{"formula": "Rh3PtGe4", "sg": "Pm", "xc": "DFT (r2SCAN)", "energy above the hull (EAH) [meV atom⁻¹]": 0.0, "E_coh [eV/atom]": 5.26, "DOS at EF [per eV per atom]": 0.27, "γ_bare [mJ/(mol K²)]": 5.20, "D_calc [g/cm³]": 10.69, "formation energy E_f calculated with spin–orbit coupling (SOC) [eV/atom]": -0.563}
{"formula": "W5RuIr4", "sg": "P4/mmm", "xc": "DFT (r2SCAN)", "energy above the hull (EAH) [meV atom⁻¹]": 44, "E_coh [eV/atom]": 7.68, "DOS at EF [per eV per atom]": 0.51, "γ_bare [mJ/(mol K²)]": 12.0, "D_calc [g/cm³]": 20, "formation energy E_f calculated with spin–orbit coupling (SOC) [eV/atom]": -0.208}